DFT results

According to PET-OMat-S (machine-learned potential), monoclinic YNiF5 [C2/c] (remark: not the ground state) has a volume of the conventional unit cell (28 atoms) of 410.1 Å³ and a volume per atom of 14.65 Å³.
At the GFN1-xTB (tight binding) level, triclinic HfZrTaNb5S12 [P1] shows a cell volume of 405.8 Å³ and a number of formula units Z of 1.
According to PET-OMat-S (machine-learned potential), orthorhombic NiCu [Pmmn] has a unit cell volume of 44.77 Å³ and a number of formula units Z of 2.
At the r²SCAN level, cubic NdTe [Fm-3m] shows a cell volume V (8 atoms) of 266.3 Å³ and a volume per atom of 33.29 Å³.
According to SevenNet-0 (machine-learned potential), TiWPtAl3 [Amm2] has a unit-cell volume (12 atoms) of 183.7 Å³ and a volume per atom of 15.31 Å³.
According to r2SCAN+rVV10, monoclinic BiS2 [P21] has a cell volume V (12 atoms) of 287.5 Å³.
At the revPBE+D3(BJ) level, monoclinic CdMg3F8 [C2/m] shows a unit cell volume of 302.8 Å³, a number of formula units Z of 2 and a volume per atom of 12.62 Å³.
At the GGA-PBE level, BeF2 [P3121] shows a cell volume (18 atoms) of 272.5 Å³.
According to r²SCAN, rhombohedral Mn3Pd [R-3m] has a unit cell volume (hexagonal axes) of 527.8 Å³ and a number of atoms in the cell of 36.
At the rVV10 level, ZnGe2SnO5 [P3m1] shows a cell volume (9 atoms) of 135.6 Å³ and a volume per atom of 15.07 Å³.
At the GGA-PBEsol level, trigonal Al3As2Sb [P3m1] shows a unit cell volume of 299.5 Å³, a number of formula units Z of 2 and a volume per atom of 24.96 Å³.
At the r2SCAN+D3(BJ)+SOC level, tetragonal ZrNb2CN2 [I4/mmm] shows a unit-cell volume of 135.7 Å³, a number of formula units Z of 2 and a volume per atom of 11.31 Å³.
At the TPSS level, trigonal Mg2HgS2Se [P3m1] shows a cell volume V (6 atoms) of 152.5 Å³ and a volume per atom of 25.42 Å³.
According to r2SCAN+rVV10, tetragonal BaIr4Al5 [P4/nmm] has a unit-cell volume of 376.4 Å³, a number of atoms in the cell of 20 and a volume per atom of 18.82 Å³.
At the r²SCAN level, monoclinic Na5Nd4Au(BO3)6 [Cm] shows a unit cell volume of 827.6 Å³ and a number of atoms in the cell of 68.
According to r²SCAN, tetragonal AgAl4 [I4/m] has a volume of the unit cell of 163.3 Å³ and a number of atoms in the cell of 10.